DFT results

When BaPd2Al [R-3m] is calculated with DFT-r2SCAN, the mean Bader charge (Ba) is 1.24 e, the mean Bader charge (Pd) is -1.33 e and the mean Bader charge (Al) is 1.42 e.

We ran DFT-r2SCAN on MgMoNi6 [P4/mmm] and found that its mean Bader charge (Mg) is 1.59 e, its mean Bader charge (Mo) is 0.79 e and its mean Bader charge (Ni) is -0.40 e.

We ran DFT-r2SCAN on PdPt9Al2 [P4/mmm] and found that its mean Bader charge (Pd) is 0.16 e, its mean Bader charge (Pt) is -0.51 e and its mean Bader charge (Al) is 2.21 e.

We ran DFT-r2SCAN on Cu15Zn4Ge [P4/mmm] and found that its mean Bader charge (Cu) is -0.06 e, its mean Bader charge (Zn) is 0.23 e and its mean Bader charge (Ge) is -0.11 e.

We ran DFT-r2SCAN on Sr2CaRh4Sb3 [P-4m2] and found that its mean Bader charge (Sr) is 1.40 e, its mean Bader charge (Ca) is 1.25 e, its mean Bader charge (Rh) is -0.86 e and its mean Bader charge (Sb) is -0.20 e.

We ran DFT-r2SCAN on HfZrPd4In2 [P-6m2] and found that its mean Bader charge (Hf) is 1.78 e, its mean Bader charge (Zr) is 1.73 e, its mean Bader charge (Pd) is -1.07 e and its mean Bader charge (In) is 0.38 e.

We ran DFT-r2SCAN on ScTi2GaN [P4/mmm] and found that its mean Bader charge (Sc) is 1.47 e, its mean Bader charge (Ti) is 1.19 e, its mean Bader charge (Ga) is -1.80 e and its mean Bader charge (N) is -2.06 e.

When KLi6BiO6 [R-3m] is calculated with DFT-r2SCAN, the mean Bader charge (K) is 0.82 e, the mean Bader charge (Li) is 0.88 e, the mean Bader charge (Bi) is 2.53 e and the mean Bader charge (O) is -1.44 e.